| Compound | Space group | Method | Result |
|---|---|---|---|
| Ba4RuIr2O10 | Cmc21, orthorhombic | DFT (r2SCAN) | mean Bader basin volume (Ba) 22.8 Å³; mean Bader basin volume (Ru) 10.0 Å³; mean Bader basin volume (Ir) 11.9 Å³; mean Bader basin volume (O) 12.8 Å³ |
| ZrNiZnIn | F-43m | DFT (r2SCAN) | mean Bader charge (Zr) 1.36 e; mean Bader charge (Ni) -0.88 e; mean Bader charge (Zn) -0.42 e; mean Bader charge (In) -0.06 e |